Calculated properties

KLiPuBr5 [C2/c]
functional: r2SCAN+U
band centre from the valence band top (filled shells, Br 4p): -1.92 eV

C12A7 electride (C12A7:e-)
functional: r²SCAN
rms displacement along one axis at 298 K (Ca): 0.083 Å
rms displacement along one axis at 298 K (Al): 0.067 Å
rms displacement along one axis at 298 K (O): 0.086 Å

monoclinic rubidium lutetium magnesium telluride RbLuMgTe3 [P21/m, monoclinic]
functional: r2SCAN+rVV10
volume: 35.8 Å³/atom

rhombohedral SrFeSn(PO4)3 [R-3, rhombohedral]
functional: r2SCAN+U
electron density of states mass: 44 m_e
effective density of conduction states at 300 K: 7.3e+21 per cm³
distance to the next conduction band of its spin: 0.00 eV
hole mass: 13 m_e
hole density of states mass: 16 m_e
effective density of valence states at 300 K: 1.6e+21 per cm³

trigonal platinum gallium silicide Pt15GaSi24 [P3m1, trigonal]
functional: r²SCAN
volume: 16.0 Å³/atom

orthorhombic NaEuTiNbO6F [Imma, orthorhombic]
functional: r²SCAN
formation energy: -3.14 eV/atom

monoclinic Ba3P3N7 [P2/c, monoclinic], holes
functional: HSE06 + SOC
highest power factor over relaxation time (300 K): 14 ×10¹⁰ W/(m K² s)
highest power factor over relaxation time (600 K): 24 ×10¹⁰ W/(m K² s)
highest power factor over relaxation time (900 K): 28 ×10¹⁰ W/(m K² s)

V3Rh2Ir3 [Immm]
functional: r²SCAN
permittivity at 633 nm (ε1): 0.47
permittivity at 633 nm (ε2): 49

TiGa3 contact on N-terminated diamond(111)
functional: r2SCAN with HSE06 band edges
remark: this method failed its lab check
electron barrier: 0.66 eV
hole barrier: 4.64 eV

hexagonal HfZrCSe [P-6m2, hexagonal], fixed HfZrCS cell
functional: LDA
calculated band gap: 0.00 eV

parawollastonite (monocalcium silicate), Cl_O center, Wyckoff 4e, x = 0.24, y = 0.63, z = 0.01
functional: r2SCAN with HSE06 band edges
zero phonon line (hole capture at charge -1): 4.84 eV
relaxation energy (hole capture at charge -1): 1.70 eV
emission peak if radiative (hole capture at charge -1): 3.13 eV
emission width at 300 K (hole capture at charge -1): 0.84 eV

monoclinic ordered AlAs0.4Sb0.6 [Cm, monoclinic]
functional: r²SCAN
calculated smallest direct gap: 1.726 eV